We ran PBE on VTiC2 [R-3m] and found that its unit-cell volume (hexagonal axes) is 114.3 Å³ and its number of atoms in the cell is 12.
We ran PBEsol+D3(BJ) on Li<sub>4</sub>HgP<sub>2</sub> [R-3m, rhombohedral] and found that its unit cell volume (hexagonal axes) is 371.0 Å³, its number of formula units Z is 3 and its volume per atom is 17.67 Å³.
We ran r2SCAN+rVV10 on GdGaI [P-3m1] and found that its unit cell volume is 174.9 Å³ and its number of formula units Z is 2.
When Al<sub>5</sub>P<sub>4</sub>As [Cm, monoclinic] is calculated with PBEsol, the volume of the conventional unit cell is 418.6 Å³, the number of formula units Z is 2 and the volume per atom is 20.93 Å³.